DFT results

GGA-PBEsol gives LiAuF6 (R-3) a unit cell volume (hexagonal axes, Z = 3) of 297.1 Å³.

r²SCAN gives Ti2IrAl3 (P6_3/mmc) a unit cell volume of 185.9 Å³ and a number of atoms in the cell of 12.

HSE gives K6PbMgSc4S12 (P2/m) a unit cell volume of 563.8 Å³ and a number of formula units Z of 1.

MACE-MPA-0 (machine-learned potential) gives tetragonal Mo2N a unit cell volume (12 atoms) of 147.5 Å³ and a volume per atom of 12.29 Å³.

MACE-MPA-0 (machine-learned potential) gives Co3Ir (Immm) a unit cell volume (Z = 2) of 97.25 Å³.

GGA-PBEsol gives Ba2TlSbO6 (P4/mmm) a unit cell volume of 150.6 Å³ and a number of formula units Z of 1.

r²SCAN gives LaHg2 (P6/mmm) a unit cell volume of 79.56 Å³ and a number of formula units Z of 1.

GGA-PBE gives Sn3SSe2 (P-3m1) a unit cell volume of 160.4 Å³ and a number of atoms in the cell of 6.

GGA-PBEsol predicts that YGaN2 (P3m1) has a unit cell volume of 58.44 Å³, a number of atoms in the cell of 4 and a volume per atom of 14.61 Å³.

r²SCAN gives YIrPtSi2 (P4/nmm) a unit cell volume of 167.7 Å³ and a number of formula units Z of 2.

EAM (force field) predicts that AgZr2 (I4/mmm) (remark: doubtful: it relaxed to a cell whose proportions differ from the given one's by over 8%) has a unit cell volume of 128.4 Å³, a number of formula units Z of 2 and a volume per atom of 21.40 Å³.

EAM (force field) gives PdCu (Pmmn) a unit cell volume (4 atoms) of 54.06 Å³.

PET-OMat-S (machine-learned potential) gives SnC (P63mc) a unit cell volume (Z = 4) of 131.2 Å³ and a volume per atom of 16.40 Å³.

r2SCAN+D3(BJ) gives MoReTe4 (P2_1/m) a unit cell volume (12 atoms) of 306.9 Å³ and a volume per atom of 25.57 Å³.

r2SCAN+D3(BJ) gives W4Te7S (Pm) a unit cell volume (12 atoms) of 301.5 Å³.

HSE predicts that ordered PdIn0.5Al0.5 (P4/mmm) has a unit cell volume of 63.38 Å³ and a number of atoms in the cell of 4.

r2SCAN+rVV10 gives ordered Ac2Te2.5S0.5 (Pmc2_1) a unit cell volume (20 atoms) of 713.4 Å³.

LDA predicts that BaMgAsF (P4/nmm) has a unit cell volume (8 atoms) of 174.3 Å³.

r²SCAN predicts that La2Si (P-62m) has a unit cell volume (9 atoms) of 265.0 Å³ and a volume per atom of 29.44 Å³.

rSCAN gives V2CGe (P63/mmc) a unit cell volume (8 atoms) of 93.89 Å³.

GGA-PBEsol gives MgCd2ZnTe2Se2 (P1) a unit cell volume of 232.1 Å³ and a number of atoms in the cell of 8.

r²SCAN gives Ra4Re6O19 (I23) a unit cell volume (Z = 2) of 853.2 Å³.

rigid-ion Morse (force field) gives SnTiO4 (F-43m) a unit cell volume (24 atoms) of 624.5 Å³ and a volume per atom of 26.02 Å³.

SevenNet-l3i5 (machine-learned potential) predicts that Cs3Rb3O2Br2 (Fmmm) has a unit cell volume (40 atoms) of 1518 Å³.

GGA-PBEsol predicts that Cd2AsI (P-6m2) has a unit cell volume of 104.6 Å³ and a number of atoms in the cell of 4.

PET-OMAD-S (machine-learned potential) gives KNbO3 (Pm-3m) a unit cell volume (Z = 1) of 63.43 Å³.

SevenNet-l3i5 (machine-learned potential) predicts that RuNiAl2 (P4mm) has a unit cell volume (12 atoms) of 155.3 Å³ and a volume per atom of 12.94 Å³.

PET-OMAD-S (machine-learned potential) predicts that CaCd2P2 (P-3m1) has a unit cell volume (Z = 1) of 108.2 Å³.

GGA-PBE gives Ba2ZnS3 (Pnma) a unit cell volume of 659.5 Å³, a number of formula units Z of 4 and a volume per atom of 27.48 Å³.

LDA predicts that Na3NbSe4 (I-43m) has a unit cell volume (Z = 2) of 380.2 Å³.

r²SCAN predicts that Rh3InSnSe2 (R-3m) has a unit cell volume (hexagonal axes, 21 atoms) of 394.0 Å³.

r2SCAN+rVV10 gives C30H28N4 (P-1) a unit cell volume (62 atoms) of 561.7 Å³ and a volume per atom of 9.060 Å³.